First-principles data

[PBEsol] weberite-type Y₃TaO₇ in C222₁, uniaxially strained by -2% along [010]: longest Ta bond length in the first coordination shell = 2.016 angstrom, strain averaged over the two transverse directions = 0.569 %
[PBE] B6 Sc2 W1 in P6/mmm: calculated density = 6.71 g/cm^3, ΔE vs. competing phases = 35 meV/atom, atomization energy per atom = 6.80 eV/atom, DOS at the Fermi level = 0.11 per eV per atom
[CHGNet 0.3.0 (machine-learned potential)] NaSn2As2 in R-3m, (11-20) surface, 8.1 Å film: γ_surf = 0.21 J/m2
[r2SCAN] Ca2ThTe4 in Cmmm: calculated minimum vertical gap between the valence and conduction bands = 1.84 eV